Computed values

r2SCAN+U+rVV10 run on magnesium chromium bromide (Mg2CrBr6) (C2/m) finished: energy above the ground-state hull = 14 meV atom⁻¹, mass per unit volume = 4.04 g/cc
r2SCAN run on zirconium niobium nitride (ZrNb2N3) (P63/mmc) finished: shear modulus of elasticity = 151 GPa, Young's modulus E = 388 GPa
r2SCAN with HSE06 band edges run on Ti5Si3 on CdS(0001) (remark: this method failed a lab check: a barrier's change between two contacts on one III–V crystal; this method failed a lab check: a barrier's change between two nitrides or other such compounds on Si or Ge) finished: barrier height ΦBn = -0.844 eV, barrier height ΦBp = 3.01 eV
r2SCAN run on La2Co2Cu intermetallic (Immm) finished: compression modulus = 71 GPa
HSE06 run on InS6Sb3 (100) surface (P21/m), outermost layer Sb, subsurface S, from the bulk band edges finished: VBM depth below vacuum = 5.36 eV
r2SCAN run on SrIn6Sn4 intermetallic (P-6m2) finished: average partial charge on strontium by Bader partitioning = 1.38 e, average partial charge on indium by Bader partitioning = 0.09 e, average partial charge on tin by Bader partitioning = -0.47 e
r2SCAN with HSE06 band edges run on strontium tin oxide (SrSnO3) (Imma), Li at the Sr position (LiSr) (remark: The perfect crystal gains by a distortion that a defect or a carrier set off in another calculation, so it is probably unstable at 0 K, and these numbers are for the undistorted form) finished: number of singly occupied orbitals in the +2 charge state = 1, number of singly occupied orbitals in the +1 charge state = 0.00, number of singly occupied orbitals in the 0 charge state = 1, number of singly occupied orbitals in the -1 charge state = 0.00
HSE06 run on zinc selenide (ZnSe), vacancy–H complex (Vac(Zn)–H(i)) (remark: the host may rearrange around v_Zn–H_i(+1)) finished: Eb (isolated defects minus complex) for (Vac(Zn)-H(i))^+1 formed from Vac(Zn)^0 + H(i)^+1 = 1.19 eV
r2SCAN+U+rVV10 run on manganese vanadium iodide (MnV5I12) (C2/m) finished: electric field gradient (EFG) Vzz at manganese nuclei = 0.174 ×10²¹ V/m², EFG asymmetry parameter η at the Mn site = 0.01, modulus of the manganese nuclear quadrupole coupling e²Qq/h = 1.39 MHz, highest-frequency Mn NQR line = 0.417 MHz
WC run on ZrIr2Au intermetallic (P4/mmm), +2% [001] uniaxial strain finished: calculated energy gap = 0.00 eV
r2SCAN+U run on chromium titanium oxide (Cr7TiO12) (P1) finished: nearest-neighbour Cr–O distance = 1.95 Å, nearest-neighbour Ti–O distance = 1.95 Å
r2SCAN run on CaMg2Au2Zn2 intermetallic (R-3m) finished: calculated band gap with SOC = 0.00 eV
vdW-DF2 run on zinc-blende BeS (F-43m) finished: formation energy from the elements = -1.25 eV/atom; vs experiment: formation enthalpy -233.9 kJ/mol, or -1.212 eV/atom (298 K)
r2SCAN run on cesium copper cadmium oxide (CsCuCdO2) (P2/c) finished: modulus of the oxygen nuclear quadrupole coupling e²Qq/h = 1.24 MHz, highest-frequency O NQR line = 0.335 MHz
r2SCAN+rVV10 run on indium aluminum chromium telluride (In2AlCrTe6) (C2/c) finished: electric field gradient (EFG) Vzz at indium nuclei = 8.38 ×10²¹ V/m², EFG asymmetry parameter η at the In site = 0.67, modulus of the indium nuclear quadrupole coupling e²Qq/h = 156 MHz, highest-frequency In NQR line = 25.1 MHz, electric field gradient (EFG) Vzz at aluminum nuclei = -1.29 ×10²¹ V/m², EFG asymmetry parameter η at the Al site = 0.02
PBEsol run on zirconium chromium nitride (Zr3Cr2N5) (C2/m) finished: formation energy from the elements = -1.31 eV/atom